CoNi3Si8 (Pm-3m), Si 2p3/2 core level by HSE06 hybrid DFT → binding energy below the Fermi energy 100.10 eV
Ta₂S (Pbcm), Ta 4f core-level photoemission, reference: tantalum, in space group 229 by r2SCAN meta-GGA → binding energy below the Fermi energy 22.82 eV, BE shift 1.22 eV, initial-state contribution to the core-level shift 1.16 eV, BE shift due to core-hole screening 0.06 eV
β-Mn₃Al₉Si, Si 2p3/2 core-level photoemission by HSE06 hybrid DFT → binding energy below the Fermi energy 99.43 eV